According to r2SCAN, KCu4Se3 [P4/mmm] (spin-orbit: if heavy) has an electrical resistivity of a square nanowire 8 nm wide at 300 K (r2SCAN, with any SOC correction) of 87.0 μΩ cm.
At the r2SCAN level, Cu3SeS2 [Imm2] (spin-orbit: if heavy) shows an electrical resistivity of a square nanowire 8 nm wide at 300 K (r2SCAN, with any SOC correction) of 29.3 μΩ cm.
At the r2SCAN level, ZrN [P63/mmc] (spin-orbit: if heavy) shows an electrical resistivity of a square nanowire 8 nm wide at 300 K (r2SCAN, with any SOC correction) of 35.6 μΩ cm.
According to r2SCAN, CuBe7Al [I41md] (spin-orbit: if heavy) has an electrical resistivity of a square nanowire 8 nm wide at 300 K (r2SCAN, with any SOC correction) of 29.9 μΩ cm.
At the r2SCAN level, Zr2CN [I41/amd] (spin-orbit: if heavy) shows an electrical resistivity of a square nanowire 8 nm wide at 300 K (r2SCAN, with any SOC correction) of 20.4 μΩ cm.
At the r2SCAN level, BaPd2In [Pmmn] shows an electrical resistivity of a square nanowire 8 nm wide at 300 K (r2SCAN, with any SOC correction) of 20.2 μΩ cm, a Drude relaxation time at 300 K (r2SCAN, with any spin-orbit correction) of 19.3 fs, an electrical resistivity due to phonon scattering at 77 K in the Ziman approximation, using r2SCAN with any correction for spin-orbit interaction of 2.94 μΩ cm, a plasma energy ħω_p (r2SCAN) of 4.28 eV, a temperature coefficient of the phonon-limited resistivity at 300 K (r2SCAN, with any spin-orbit correction) of 0.343 % per K and a resistivity anisotropy ρ_max/ρ_min (r2SCAN, with any spin-orbit correction) of 6.78.